Calculated properties

RbCeTeSe (R3m, no. 160) by r2SCAN+rVV10 → per-atom electron population of the occupied Rb(4p) states 6.0, normalized first moment of the occupied Rb 4p projected density of states about the VBM -11.62 eV, per-atom electron population of the occupied Ce(5d) states 1.7, per-atom electron population of the occupied Ce(4f) states 1.2, normalized first moment of the occupied Ce 4f projected density of states about the VBM -0.19 eV, per-atom electron population of the occupied Te(5s) states 1.7
Cs2Ce2PuSe6 (C2/m, no. 12) by r2SCAN+rVV10 → per-atom electron population of the occupied Cs(5p) states 6.0, DOS-weighted average of E − E_F over occupied Cs 5p states -8.80 eV, per-atom electron population of the occupied Ce(5d) states 1.9, per-atom electron population of the occupied Ce(4f) states 1.1, DOS-weighted average of E − E_F over occupied Ce 4f states -0.55 eV, per-atom electron population of the occupied Pu(6d) states 2.1
Cs2Tb6N2Te7 (C2/m, no. 12) by r2SCAN+rVV10 → per-atom electron population of the occupied Te(5s) states 1.7, normalized first moment of the occupied Te 5s projected density of states about the VBM -10.50 eV, per-atom electron population of the occupied Te(5p) states 4.7, normalized first moment of the occupied Te 5p projected density of states about the VBM -1.98 eV
Sm3NiSi2 (Pnma, no. 62) by r2SCAN meta-GGA → per-atom electron population of the occupied Sm(5d) states 2.1, DOS-weighted average of E − E_F over occupied Sm 5d states -1.98 eV, per-atom electron population of the occupied Ni(3d) states 8.8, DOS-weighted average of E − E_F over occupied Ni 3d states -2.01 eV, per-atom electron population of the occupied Si(3p) states 3.2, DOS-weighted average of E − E_F over occupied Si 3p states -2.08 eV
CuAl5Te8 (F-43m, no. 216) by r2SCAN+rVV10 → per-atom electron population of the occupied Cu(3d) states 9.8, normalized first moment of the occupied Cu 3d projected density of states about the VBM -1.98 eV, per-atom electron population of the occupied Al(3p) states 1.9, per-atom electron population of the occupied Te(5s) states 1.7, normalized first moment of the occupied Te 5s projected density of states about the VBM -11.22 eV, per-atom electron population of the occupied Te(5p) states 4.4
La3Cu2Ag2 (C2/m, no. 12) by r2SCAN meta-GGA → per-atom electron population of the occupied Ag(4d) states 9.7, DOS-weighted average of E − E_F over occupied Ag 4d states -5.27 eV
ordered Mg0.5Cd0.5S (P4/mmm, no. 123) by r2SCAN meta-GGA → per-atom electron population of the occupied Cd(4d) states 10, normalized first moment of the occupied Cd 4d projected density of states about the VBM -8.01 eV, per-atom electron population of the occupied S(3p) states 5.4, normalized first moment of the occupied S 3p projected density of states about the VBM -2.47 eV
La5Sc4Pt4 (I4/m, no. 87) by r2SCAN meta-GGA → per-atom electron population of the occupied Pt(5d) states 8.9, DOS-weighted average of E − E_F over occupied Pt 5d states -3.64 eV
Zr2Pt4AlSi3 (P-4m2, no. 115) by r2SCAN meta-GGA → per-atom electron population of the occupied Si(3p) states 3.0, DOS-weighted average of E − E_F over occupied Si 3p states -4.45 eV
Co3Al4 (R-3m) by r2SCAN meta-GGA → per-atom electron population of the occupied Co(3d) states 8.1, DOS-weighted average of E − E_F over occupied Co 3d states -1.62 eV, per-atom electron population of the occupied Al(3p) states 2.2, DOS-weighted average of E − E_F over occupied Al 3p states -3.76 eV
RhGaSb (F-43m) by r2SCAN meta-GGA → per-atom electron population of the occupied Rh(4d) states 8.5, DOS-weighted average of E − E_F over occupied Rh 4d states -2.75 eV, per-atom electron population of the occupied Ga(4s) states 1.2, DOS-weighted average of E − E_F over occupied Ga 4s states -6.42 eV, per-atom electron population of the occupied Ga(4p) states 2.0, per-atom electron population of the occupied Sb(5s) states 1.5
K2FeNp3O12 (P-1, no. 2) by r2SCAN+U → per-atom electron population of the occupied Np(5f) states 3.5, normalized first moment of the occupied Np 5f projected density of states about the VBM -1.70 eV, per-atom electron population of the occupied O(2p) states 4.6, normalized first moment of the occupied O 2p projected density of states about the VBM -2.33 eV